Computed values

CsGdO3Zn (space group Cmcm) was studied in r2SCAN, with HSE06's ε∞, where its highest Γ-point phonon frequency including LO–TO splitting equals 592 cm-1 and its static birefringence equals 2.72.
Mn2Mo3O8 (space group P6_3mc) was studied in r2SCAN, with HSE06's ε∞, where its highest Γ-point phonon frequency including LO–TO splitting equals 813 cm-1.